DFT (r2SCAN) gives RbKC$_{2}$O$_{2}$ (space group Cmcm) (under uniaxial strain of +3% in the [010] direction, other dimensions fixed) (remark: doubtful) a hole mass (harmonic mean over directions) of 2.740 m_e.